First-principles data

| crystal | symmetry | system | theory | remark | defect formation energy at mid-gap [eV] |
|---|---|---|---|---|---|
| Ti3PbO7 | #11 | F at the O position, at (0.83, 0.25, 0.94), Wyckoff 2e, for the growth condition that minimizes the defect's E_f | r2SCAN with HSE06 band edges | further charges may be stable | -0.55 |
| Mg3Rb4H10 | #64 | native Rb interstitial, in equilibrium with the host's decomposition products | r2SCAN with HSE06 band edges | further charges may be stable | 0.94 |